Cu2SiTe3 (Cc) was studied in r2SCAN, where its density equals 5.73 g/cm³, its energy above competing phases equals 23 meV/atom and its cohesive energy equals 3.32 eV/atom. As measured, Cu2SiTe3 (cubic, F-43m) has a density of 5.69 g/cm³ (calculated from X-ray cell).
Within HSE06, β-Mg2O4Si is found to have a theoretical band gap of 6.6 eV. Experimentally, Mg2O4Si (forsterite, Pnma) has a band gap of 7.8 eV.